Computed values

Task: estimate the rVV10 result for rhombohedral Sr2TeBr2 (R-3m) (+1.5% uniaxial strain along [0001]).
Answer: calculated smallest valence-to-conduction band gap at the same k-point 2.718 eV

Task: estimate the r2SCAN result for monoclinic potassium sodium mercury fluoride (K2NaHgF6) (P21/c).
Answer: hole effective mass along [010] 9.3 mₑ and hole eff. mass (a direction) 11 mₑ

Task: estimate the r2SCAN+rVV10 result for monoclinic FrHgSbTe3 (P21/m).
Answer: average net Bader charge per Fr atom 0.78 e, average net Bader charge per Hg atom 0.12 e, average net Bader charge per Sb atom 0.69 e and average net Bader charge per Te atom -0.53 e

Q: What does r2SCAN+SOC give for n-type carriers in orthorhombic BaTeS2 (Imm2) (remark: The undoped crystal's own electrons and holes change the coefficient by 10 μV/K or more up to 10¹⁸ per cm³ at 900 K, and the second set's often at heavier doping and lower temperature too. Those values hang on the gap, and on giving electrons and holes the same relaxation time. r2SCAN usually makes a gap too narrow. HSE06 gives these bands a gap of 1.64 eV)?
A: The peak relaxation-time-normalized power factor at 300 K with S at least 100 μV K⁻¹ in absolute value is 7.3 ×10¹⁰ W/(m K² s).

Task: estimate the r2SCAN result for monoclinic magnesium hafnium selenide (MgHf4Se8) (C2/m).
Answer: nearest-neighbour bond length d(Hf–Se) 2.63 angstrom and nearest-neighbour bond length d(Mg–Se) 2.71 angstrom

Q: What does r2SCAN+rVV10 give for BaAg2TiF8 (P2/m) (+1.5% biaxial strain in the (100) plane, other dimensions held)?
A: The calculated band gap is 2.23 eV.

Q: What does r2SCAN+rVV10 and r2SCAN give for monoclinic silver zinc indium selenide (AgZnInSe3) (Cm)?
A: The electron–LO-phonon coupling constant α_e is 0.229, the conduction-band polaron binding energy is 6.0 meV, the electron-polaron mass m_pol is 0.082 mₑ, the hole Fröhlich parameter α_h is 0.915, the hole-polaron binding energy E_b is 24 meV and the ⟨ħω_LO⟩ is 26 meV.

Task: estimate the r2SCAN result for orthorhombic La-Ru-Zn compound LaRuZn2 (Pnma).
Answer: shear modulus μ 27.1 GPa, Young's modulus 73.7 GPa, Poisson's ratio σ 0.36, D_calc 7.87 g/cm^3, bulk modulus 84.9 GPa and universal elastic anisotropy index 0.95

Task: estimate the WC result for tetragonal Co-Pt-Ni-Al compound Co2PtNiAl2 (P4mm).
Answer: magnetic moment 0.24 μB per atom

Task: estimate the r2SCAN result for orthorhombic Ta-Nb-Rh compound TaNb2Rh (Ama2).
Answer: imaginary part of the interband dielectric function at 0.5 eV 97, imaginary part of the interband dielectric function at 0.75 eV 77, imaginary part of the interband dielectric function at 1 eV 58, imaginary part of the interband dielectric function at 1.25 eV 52, imaginary part of the interband dielectric function at 1.5 eV 53 and imaginary part of the interband dielectric function at 2 eV 36

Task: estimate the r2SCAN result for orthorhombic scandium cobalt iridium boride (ScCoIr2B2) (Cmmm) (remark: metallic, and in good metals electrons carry most of the heat).
Answer: Pugh's ratio B/G 1.86, speed of longitudinal sound waves 6.16 km s⁻¹, shear wave velocity 3.45 km s⁻¹, Debye sound velocity v_D 3.84 km s⁻¹, Debye characteristic temperature 501 K and κ_min 1.4 W m⁻¹ K⁻¹

Task: estimate the r2SCAN+rVV10 result for trigonal titanium tin oxide (TiSnO) (P3m1) (on the lattice of HfSnO).
Answer: average DOS within approximately ±0.2 eV of the Fermi level 0.753 states/eV per atom and average band velocity magnitude at E_F 2.990 10⁵ m/s

Q: What does r2SCAN give for hexagonal La3FeSiS7 (P63)?
A: The La RMS displacement per axis at 0 K is 0.037 angstrom, the Fe RMS displacement per axis at 0 K is 0.061 angstrom, the Si RMS displacement per axis at 0 K is 0.048 angstrom and the S RMS displacement per axis at 0 K is 0.053 angstrom.

Task: estimate the r2SCAN result for hexagonal yttrium cobalt silicide (YCo4Si) (P-6m2).
Answer: electric field gradient V_zz at Y 6.78 ×10²¹ V/m², asymmetry parameter of the electric field gradient at Y 0.00, electric field gradient V_zz at Si -2.79 ×10²¹ V/m² and asymmetry parameter of the electric field gradient at Si 0.00

Q: What does LDA give for Hf2ZrCo3 (P4/mmm) (remark: doubtful)?
A: The Hill shear modulus is 40.34 GPa, the polycrystalline Young's modulus (Hill) is 112.9 GPa, the elastic stiffness c11 is 238.4 GPa, the elastic stiffness c12 is 163.2 GPa, the elastic stiffness c13 is 161.3 GPa and the elastic stiffness c33 is 229.6 GPa.

Q: What does r2SCAN give for hexagonal calcium lanthanum germanide (CaLaGe) (P-62m)?
A: The shear modulus μ is 31.7 GPa, the Young's modulus is 78.0 GPa, the Poisson's ratio σ is 0.23, the D_calc is 4.79 g/cm^3, the bulk modulus is 48.3 GPa and the universal elastic anisotropy index is 0.07.

Q: What does r2SCAN give for monoclinic Co-Ni-Fe compound CoNi3Fe2 (P2/m) (remark: without LO-TO splitting)?
A: The maximum zone-center phonon frequency (no LO-TO splitting) is 292 cm⁻¹.

Q: What does rev-vdW-DF2 give for an ultrathin sheet of trigonal Al2Si2P3Br3 (P31m) (4 layers)?
A: The cleavage energy is 0.28 J/m².

Task: estimate the PET-OMat-S (machine-learned potential) result for tetragonal Zr-Sn compound Zr2Sn (I4/mcm).
Answer: elastic stiffness c44 82.11 GPa, polycrystalline Poisson's ratio ν (Hill average) 0.239, longitudinal wave velocity of the polycrystalline aggregate 5.225 km s⁻¹, polycrystalline shear wave velocity 3.060 km s⁻¹ and Debye temperature from elastic wave velocities 355.0 K

Task: estimate the r2SCAN+SOC result for holes in monoclinic cesium silver selenide (CsAg3Se2) (C2/m) (remark: The undoped crystal's own electrons and holes change the coefficient by 10 μV/K or more up to 10¹⁸ per cm³ at 600 K and up to 10¹⁹ at 900 K, and the second set's often at heavier doping and lower temperature too. Those values, of which some even have their sign reversed, hang on the gap, and on giving electrons and holes the same relaxation time. r2SCAN usually makes a gap too narrow. HSE06 gives these bands a gap of 0.94 eV).
Answer: maximum power factor per unit relaxation time (PF/τ) at 300 K 9.4 ×10¹⁰ W/(m K² s), maximum power factor per unit relaxation time (PF/τ) at 600 K 19 ×10¹⁰ W/(m K² s) and maximum power factor per unit relaxation time (PF/τ) at 900 K 33 ×10¹⁰ W/(m K² s)

Q: What does r2SCAN shifted to the HSE06 gap give for monoclinic Ho3Si3O10F (P21/c) (remark: 4f levels left out)?
A: The direct-transition absorption onset at α = 1 × 10⁴ cm⁻¹ is 7.61 eV, the calculated excess of the optical onset over the energy gap is 0.59 eV, the direct-transition absorption onset at α = 10 × 10⁴ cm⁻¹ is 8.11 eV, the direct-transition absorption coefficient α(589 nm) is 0.00 per μm and the ideal solar cell efficiency for a 0.5 μm thick absorber with direct absorption only is 0.0 %.

Task: estimate the LDA result for Cd4S3Se (I4/mmm).
Answer: average DOS within approximately ±0.2 eV of the Fermi level 0.246 states/eV per atom

Q: What does SOGGA give for Nb_Zr in cubic Zr-Pd-Ni-Sn compound ZrPdNiSn (F-43m) (1 in 8)?
A: The average DOS within approximately ±0.4 eV of the Fermi level is 0.509 states/eV per atom.

Task: estimate the r2SCAN result for LaAcN2 (R-3m).
Answer: electric field gradient V_zz at N 0.008 ×10²¹ V/m², asymmetry parameter of the electric field gradient at N 0.00, abs(C_Q) for N 0.0037 MHz and highest NQR transition frequency for N 0.0028 MHz